Simulation summary

formula; space group; theory; total magnetic moment [μB/formula unit]
orthorhombic Ce2ThO6; Immm; DFT (r2SCAN); 0.00